Calculated properties

With HSEsol, we obtain for magnesite (magnesium carbonate) (space group R-3c) a cell volume (hexagonal axes, 30 atoms) of 273.0 Å³.
With HSEsol, we obtain for Mg3InGaO6 (space group R3m) a cell volume (hexagonal axes) of 379.2 Å³, a number of atoms in the cell of 33 and a volume per atom of 11.49 Å³.
With DFT-r2SCAN, we obtain for CaPt (space group Cmcm) a cell volume (8 atoms) of 182.4 Å³.
With DFT-PBEsol, we obtain for CoAgCu (space group P3m1) (remark: not the ground state) a cell volume (Z = 1) of 38.89 Å³ and a volume per atom of 12.96 Å³.
Calculations on Li2MoTe4 (space group I-42m) with r²SCAN+rVV10 yield a cell volume (14 atoms) of 455.8 Å³ and a volume per atom of 32.56 Å³.
Calculations on tantalum disilicide (space group Cmcm) with DFT-HSE06 yield a cell volume of 178.4 Å³, a number of formula units Z of 4 and a volume per atom of 14.87 Å³.
Calculations on CsTl2HCl4 (space group Fmm2) with r²SCAN+rVV10 yield a cell volume (Z = 4) of 938.6 Å³ and a volume per atom of 29.33 Å³.
With DFT (LDA), we obtain for ZnNiSb (space group F-43m) a cell volume of 196.2 Å³ and a number of formula units Z of 4.
With r²SCAN+U+rVV10, we obtain for VF2 (space group Pbcn) a cell volume (24 atoms) of 292.3 Å³.
With DFT-r2SCAN, we obtain for TbPdSb<sub>2</sub> (space group P4/nmm) a cell volume of 188.4 Å³ and a number of atoms in the cell of 8.
Calculations on FeSb3 (space group Im-3) with DFT-PBE yield a cell volume of 774.4 Å³ and a number of atoms in the cell of 32.
Calculations on Ca2ZnGa3Al4 (space group P-4m2) with DFT-r2SCAN yield a cell volume of 197.3 Å³ and a number of atoms in the cell of 10.